1. tetragonal Cs2LiNaTe2 (P-4m2, no. 115): r2SCAN+rVV10 energy separation between the two highest valence bands 0.00 eV
2. La3Rh4Ge4 (I-43m): r2SCAN formation energy from the elements -0.89 eV atom⁻¹
3. hexagonal B5V2 (P6/mmm, no. 191), no spin: r2SCAN V/N 7.7 Å3/atom
4. AuI (Cmme): r2SCAN+rVV10 formation energy from the elements -0.03 eV atom⁻¹ [expt.: AuI (P42/ncm): formation enthalpy = 0 eV/atom (298 K)]
5. rhombohedral N4Sc2YZr (R3m, no. 160): r2SCAN ρλ product along the least favorable axis 40.2 ×10⁻¹⁶ Ω m²
6. rhombohedral Cl6CoPdRb2 (R-3m, no. 166): HSE06 calculated E_gap 1.67 eV
7. tetragonal Dy3Ga2 (I4/mcm, no. 140): r2SCAN (remark: 4f levels left out) calculated E_gap 0.00 eV
8. monoclinic STe3Tl6 (C2/m, no. 12): r2SCAN+rVV10 main component V_zz of the EFG tensor at S -4.06 ×10²¹ V/m², sulfur electric field gradient (EFG) asymmetry parameter 0.88, magnitude of C_Q(S) 6.81 MHz, frequency of the uppermost S NQR line 3.82 MHz